DFT results

V_Pr^{0} in PrCu4Al8 (I4/mmm, tetragonal) (Pr-rich conditions) was studied in r2SCAN meta-GGA, where its formation energy E_f equals 2.61 eV.

NbTeSe (R3m, rhombohedral) was studied in r2SCAN+rVV10, where its electric field gradient (EFG) Vzz at niobium nuclei equals -6.47 ×10²¹ V/m², its Nb quadrupolar asymmetry parameter ηQ equals 0.00, its absolute value of the nuclear quadrupole coupling constant of niobium equals 50.0 MHz, its frequency of the uppermost Nb NQR line equals 8.34 MHz, its electric field gradient (EFG) Vzz at tellurium nuclei equals -16.0 ×10²¹ V/m² and its Te quadrupolar asymmetry parameter ηQ equals 0.00.